Simulation summary

When Mg30MnTiO32 (magnesium manganese titanium oxide) [P4/mmm, #123] is calculated with DFT-HSE06, the sizes of the largest moments within atomic spheres (Mn) is 4.21 μB and the sizes of the largest moments within atomic spheres (Ti) is 1.33 μB. We ran r2SCAN+rVV10 on the 2D heterostructure ZrS2/ZrSSe and found that its binding energy is 13.71 meV/Å², its spacing is 3.351 Å and its interface dipole is 0.013 eV. When Ti4MoN4 (titanium molybdenum nitride) [I4/m, #87] is calculated with PBEsol+DMFT at 600 K, paramagnetic (remark: with its metals' d counts shifted unequally), the mass enhancement by DMFT is 1.15 and the electronic heat capacity coefficient γ by DMFT, per formula unit is 9.2 mJ/(mol K²). We ran M11 on BaCaCdAs2 (barium calcium cadmium arsenide) [Cmc21, #36] (at the lattice parameters of BaCaCdSb2) and found that its theoretical smallest direct gap is 4.919 eV. We ran DFT-r2SCAN on Pd3Cu3Al2 intermetallic [Pmmm, #47] and found that its interband ε2 (0.5 eV) is 98, its interband ε2 (0.75 eV) is 59, its interband ε2 (1 eV) is 41, its interband ε2 (1.25 eV) is 26, its interband ε2 (1.5 eV) is 21 and its interband ε2 (2 eV) is 16. We ran DFT-r2SCAN on TiO [P-6m2] and found that its lowest optical phonon at the zone centre (negative if imaginary) is 457.0 cm⁻¹. When K3NpSn2S6 (potassium neptunium tin sulfide) [C2/m, #12] is calculated with r2SCAN+rVV10, the nearest neighbours (Np–S) is 2.70 Å, the nearest neighbours (Sn–S) is 2.82 Å and the nearest neighbours (K–S) is 3.15 Å. We ran r2SCAN+D3(BJ) on the (11-20) facet of RbLiGeF6 [P312, #149] (5.2 Å thick layer) and found that its surface energy is 0.36 J/m2. When RbCu2TaTe4 (rubidium copper tantalum telluride) [Ama2, #40] is calculated with r2SCAN+rVV10, the theoretical band gap is 1.35 eV. We ran AM05 on ZrNbMo2N4 [Pmm2] (remark: doubtful: it includes the strain energy of another functional's geometry) and found that its energy of formation is -1.18 eV/atom. We ran DFT-r2SCAN on Co2InGa [P4/mmm] and found that its states at the Fermi level per eV per atom of its element (Co 3d) is 0.66, its states at the Fermi level per eV per atom of its element (In 5s) is 0.016, its states at the Fermi level per eV per atom of its element (In 5p) is 0.16, its states at the Fermi level per eV per atom of its element (Ga 4s) is 0.016 and its states at the Fermi level per eV per atom of its element (Ga 4p) is 0.11. We ran r2SCAN+rVV10 with HSE06 band edges on the 2D heterostructure MoSeS/MoxW1−xSe2 (x = 0.5) and found that its electron barrier from the lower sheet into the upper is -0.652 eV.